Task: estimate the r2SCAN+U result for V₃O₄F₂ (space group No. 31).
Answer: linear pressure coefficient of Eg -9.0 meV/GPa, calculated bandgap volume deformation potential αV 1.71 eV, calculated logarithmic volume derivative of the minimum direct bandgap 1.62 eV, logarithmic derivative of the magnetic moment with respect to volume 0.20 and B 190 GPa